1. CaRu2PN (Cmcm): r2SCAN worst-axis ρ0λ 27.1 ×10⁻¹⁶ Ω m²
2. intermetallic Pb9SnBi2 (P4/mmm): PBEsol formation enthalpy 0.0 eV atom⁻¹
3. a-Si0.7Al0.3O1.85: r2SCAN+rVV10 (remark: a learned potential made the glass) density d 2.41 g cm⁻³
4. indium gallium fluoride In2GaF5 (C2/c): r2SCAN+rVV10 ratio of bulk modulus to shear modulus 2.81, speed of longitudinal sound waves 2.51 km/s, shear wave velocity 1.23 km/s, average sound velocity 1.38 km/s, Debye temperature 162 K, theoretical minimum κL 0.43 W m-1 K-1
5. Ge3(PO4)F3 (P1): r2SCAN electron effective mass at 28° from the c axis 0.84 mₑ, effective electron mass at 32° to the b* axis 1.6 mₑ, me* (25° from [100]) 5.7 mₑ
6. BaLaMgNbO6 (F-43m): r2SCAN (remark: has imaginary modes; without LO-TO splitting) highest Γ-point phonon frequency 806 cm-1
7. gallium nitride GaN, point defect W_Ga: HSE06 (remark: further charges may be stable) FWHM at room temperature of the luminescence from electron capture by a centre of charge +3 0.56 eV
8. intermetallic HfTiMnIr (P4mm): PBEsol Debye temperature from elastic wave velocities 353.9 K
9. lithium yttrium actinium selenide Li3YAc2Se6 (C2/m): r2SCAN+rVV10 E(VB) − E(VB−1) 0.22 eV
10. 4H-SiC (P63mc), Zn on Si's site: r2SCAN, against HSE06's band edges energy separation between the deepest defect level and the nearest band edge 1.47 eV
11. ordered YW0.125Mo0.875O3 (P1), gap: HSE06, wavelength: 589, thickness: 500: r2SCAN+U computed Kane energy at the minimum direct band gap 0.12 eV
12. I41/amd ZrSiO4(100) on F-43m AlSb(110): r2SCAN+rVV10 with HSE06 band edges ΔEv (ZrSiO4 relative to AlSb) -4.53 eV, ΔEc (ZrSiO4 relative to AlSb) 0.408 eV